Formula	Space group	Case	Method	Remark	Result
magnesium pyroborate	P-1	substitutional promethium on the magnesium site, site 2i at 0.23 0.21 0.35	r²SCAN with HSE06 band edges	-	N_unpaired (excluding 4f, q = +1) 0.00; N_unpaired (excluding 4f, q = 0) 1; N_unpaired (excluding 4f, q = -1) 0.00; N_unpaired (excluding 4f, q = -3) 0.00
Ba6SrZr(BO3)6	R-3	Tb on Sr's site	r²SCAN with HSE06 band edges	further charges may be stable	N_unpaired (excluding 4f, q = +1) 0.00; N_unpaired (excluding 4f, q = 0) 1
RbDyO2	R-3m	Dy vacancy	r²SCAN with HSE06 band edges	-	N_unpaired (excluding 4f, q = 0) 1; N_unpaired (excluding 4f, q = -1) 0.00; N_unpaired (excluding 4f, q = -2) 1; N_unpaired (excluding 4f, q = -3) 0.00
Ba2ZnSi2O7	C2/c	substitutional praseodymium on the barium site	r²SCAN with HSE06 band edges	further charges may be stable	N_unpaired (excluding 4f, q = +1) 0.00; N_unpaired (excluding 4f, q = 0) 1